First-principles data

a-Fe35Ni30B35 / r2SCAN (remark: a learned potential made the glass; this method failed its lab check) / phonon contribution to the thermal conductivity at room temperature: 0.84 W/(m·K)
a-Fe90Nb5Ta5 / r2SCAN (remark: a learned potential made the glass; some cells are partly ordered; this method failed its lab check) / phonon contribution to the thermal conductivity at room temperature: 0.82 W/(m·K)
a-Fe80Si8B12 / r2SCAN (remark: a learned potential made the glass; this method failed its lab check) / phonon contribution to the thermal conductivity at room temperature: 0.90 W/(m·K)